When Ru2BiO6 (space group P-31m, trigonal) is calculated with r2SCAN + SOC, the orbital magnetic moment of oxygen with spins along [1 −1 0] is 0.004 μB.
When CuRh4Ni4 (space group I4/mmm, tetragonal) is calculated with r2SCAN + SOC, the orbital moment of Ni for c-axis magnetisation is 0.061 μB and the Ni orbital moment for magnetization along the a axis is 0.054 μB.
When GaCoLa2C (space group P4/mmm, tetragonal) is calculated with r2SCAN + SOC, the orbital moment of Co for c-axis magnetisation is 0.089 μB and the Co orbital moment for magnetization along the a axis is 0.050 μB.
When PdNi5S8 (space group F-43m, cubic) is calculated with r2SCAN + SOC, the Pd orbital moment for magnetization along the a axis is 0.018 μB.
When Co3Ir (space group P63/mmc) is calculated with r2SCAN + SOC, the orbital moment of Co for c-axis magnetisation is 0.106 μB.
We ran r2SCAN + SOC on Y3Co8Ni (space group R-3m) and found that its orbital moment of Ni for c-axis magnetisation is 0.041 μB and its Ni orbital moment for magnetization along the a axis is 0.034 μB.
We ran r2SCAN + SOC on Tl2TcBr2Cl4 (space group I4/mmm) and found that its orbital moment of Cl for c-axis magnetisation is 0.004 μB and its Cl orbital moment for magnetization along the a axis is 0.002 μB.
We ran r2SCAN + SOC on FeZr5Sb2 (space group I4/mcm, tetragonal) and found that its orbital moment of Fe for c-axis magnetisation is 0.042 μB.
When PtCo5S8 (space group F-43m, cubic) is calculated with r2SCAN + SOC, the Pt orbital moment for magnetization along the a axis is 0.049 μB.
We ran r2SCAN + SOC on VTa2B6 (space group P6/mmm, hexagonal) and found that its Ta orbital moment for magnetization along the a axis is -0.002 μB, its V orbital moment for magnetization along the a axis is 0.008 μB and its orbital moment of Ta for c-axis magnetisation is -0.002 μB.
When Cu4Pd5Ni (space group P4/mmm, tetragonal) is calculated with r2SCAN + SOC, the orbital moment of Ni for c-axis magnetisation is 0.090 μB and the Ni orbital moment for magnetization along the a axis is 0.080 μB.
We ran r2SCAN + SOC on PdMn2Te6 (space group P-31m, trigonal) and found that its orbital moment of Mn for c-axis magnetisation is 0.054 μB and its orbital magnetic moment of manganese with spins along [1 −1 0] is 0.047 μB.
When Co2FeHfB (space group P4/mmm, tetragonal) is calculated with r2SCAN + SOC, the orbital moment of Fe for c-axis magnetisation is 0.044 μB, the orbital moment of Co for c-axis magnetisation is -0.003 μB and the Co orbital moment for magnetization along the a axis is 0.006 μB.
When CrVGe (space group Pnma, orthorhombic) is calculated with r2SCAN + SOC, the V orbital moment for magnetization along the a axis is -0.018 μB and the m_orb(V) for M ∥ b is -0.019 μB.
When CuCo3Ti4 (space group Pmmm, orthorhombic) is calculated with r2SCAN + SOC, the m_orb(Cu) for M ∥ b is 0.005 μB.
When Y2Co3Si (space group R-3m) is calculated with r2SCAN + SOC, the orbital moment of Co for c-axis magnetisation is 0.061 μB and the Co orbital moment for magnetization along the a axis is 0.067 μB.
We ran r2SCAN + SOC on AlRuCoV (space group F-43m, cubic) and found that its orbital moment of Co for c-axis magnetisation is 0.040 μB and its Ru orbital moment for magnetization along the a axis is 0.004 μB.
We ran r2SCAN + SOC on MnMoP (space group P-62m, hexagonal) and found that its orbital moment of Mo for c-axis magnetisation is -0.002 μB and its orbital magnetic moment of molybdenum with spins along [120] is -0.009 μB.
We ran r2SCAN + SOC on Pt6CrMo (space group P4/mmm, tetragonal) and found that its orbital moment of Cr for c-axis magnetisation is 0.061 μB and its Cr orbital moment for magnetization along the a axis is 0.073 μB.
We ran r2SCAN + SOC on MnPdAu2 (space group P4/mmm) and found that its Pd orbital moment for magnetization along the a axis is 0.008 μB.
When CrZnAgF6 (space group P-31c, trigonal) is calculated with r2SCAN + SOC, the orbital moment of Cr for c-axis magnetisation is -0.027 μB and the orbital magnetic moment of chromium with spins along [1 −1 0] is -0.026 μB.
We ran r2SCAN + SOC on GaRuFe2 (space group F-43m, cubic) and found that its Ru orbital moment for magnetization along the a axis is 0.017 μB and its Ga orbital moment for magnetization along the a axis is 0.003 μB.
We ran r2SCAN + SOC on Co4BaB4 (space group P42/n, tetragonal) and found that its Co orbital moment for magnetization along the a axis is 0.013 μB.
When Ni3RhS6 (space group R3) is calculated with r2SCAN + SOC, the orbital moment of Rh for c-axis magnetisation is 0.000 μB and the Rh orbital moment for magnetization along the a axis is 0.004 μB.